{"compound": "Mg2Rh2Ge", "space_group": "Immm", "method": "DFT (r2SCAN)", "elastic stiffness constant C11 [GPa]": 210, "elastic stiffness constant C12 [GPa]": 104, "elastic stiffness constant C13 [GPa]": 86.0, "elastic stiffness constant C22 [GPa]": 231, "elastic stiffness constant C23 [GPa]": 59.9, "elastic stiffness constant C33 [GPa]": 110}
{"compound": "La4Rh2Ag5", "space_group": "P2/m", "method": "DFT (r2SCAN)", "elastic stiffness constant C11 [GPa]": 96.0, "elastic stiffness constant C12 [GPa]": 48.7, "elastic stiffness constant C13 [GPa]": 52.8, "elastic stiffness constant C22 [GPa]": 88.5, "elastic stiffness constant C23 [GPa]": 54.8, "elastic stiffness constant C33 [GPa]": 80.8}
{"compound": "Ba2SrIn2", "space_group": "C2/m", "method": "DFT (r2SCAN)", "elastic stiffness constant C44 [GPa]": 4.8, "elastic stiffness constant C55 [GPa]": 8.0, "elastic stiffness constant C66 [GPa]": 8.2, "elastic stiffness constant C15 [GPa]": 3.7, "elastic stiffness constant C25 [GPa]": 2.0, "elastic stiffness constant C35 [GPa]": -1.1}
{"compound": "filled skutterudite PrRu4As12", "method": "DFT (r2SCAN)", "elastic stiffness constant C11 [GPa]": 258, "elastic stiffness constant C12 [GPa]": 76.4, "elastic stiffness constant C44 [GPa]": 75.1}
{"compound": "BaGaBi", "space_group": "P3m1", "method": "r²SCAN+rVV10", "elastic stiffness constant C11 [GPa]": 66.2, "elastic stiffness constant C12 [GPa]": 21.0, "elastic stiffness constant C13 [GPa]": 27.0, "elastic stiffness constant C33 [GPa]": 49.5, "elastic stiffness constant C44 [GPa]": 30.5, "elastic stiffness constant C14 [GPa]": -14.6}
{"compound": "Na2Si3O7", "space_group": "C2/c", "method": "DFT (r2SCAN)", "elastic stiffness constant C11 [GPa]": 320, "elastic stiffness constant C12 [GPa]": 99.4, "elastic stiffness constant C13 [GPa]": 50.9, "elastic stiffness constant C22 [GPa]": 255, "elastic stiffness constant C23 [GPa]": 5.2, "elastic stiffness constant C33 [GPa]": 185}
{"compound": "Sr5YSe6", "space_group": "C2/m", "method": "r²SCAN+rVV10", "elastic stiffness constant C11 [GPa]": 95.0, "elastic stiffness constant C12 [GPa]": 25.6, "elastic stiffness constant C13 [GPa]": 36.0, "elastic stiffness constant C22 [GPa]": 96.0, "elastic stiffness constant C23 [GPa]": 36.2, "elastic stiffness constant C33 [GPa]": 84.7}
{"compound": "Ho7PtI12", "space_group": "R-3", "method": "r²SCAN+rVV10", "elastic stiffness constant C11 [GPa]": 48.9, "elastic stiffness constant C12 [GPa]": 14.3, "elastic stiffness constant C13 [GPa]": 14.3, "elastic stiffness constant C33 [GPa]": 44.9, "elastic stiffness constant C44 [GPa]": 16.6, "elastic stiffness constant C14 [GPa]": 3.1}